compound	space group	theory	conventional cell volume (hexagonal axes) [Å³]	number of formula units Z
ScCl₃	R3̄	r2SCANh	653.5	6